Computed values

r²SCAN+rVV10 run on V2NiSe4S2 (C2/m) finished: electron occupation of the 3p subshell per sulfur atom = 4.4, occupied S 3p band center relative to the Fermi level = -3.71 eV
r²SCAN run on ZrTi2B6 (P6/mmm) finished: density of states at the Fermi level = 0.11 per eV per atom